Calculated properties

compound, symmetry, method, result
SnSi3S8, C2, r2SCAN+rVV10, cell volume 556.1 Å³; number of formula units Z 2; volume per atom 23.17 Å³
Mg2SiO4, P-3m1, rigid-ion Morse (force field), cell volume V (14 atoms) 150.8 Å³
Y2ScBiS6, C2/m, SevenNet-0 (machine-learned potential), volume of the unit cell (Z = 2) 455.8 Å³
cubic silicon hexaboride, -, revPBE, volume of the unit cell 71.54 Å³; number of formula units Z 1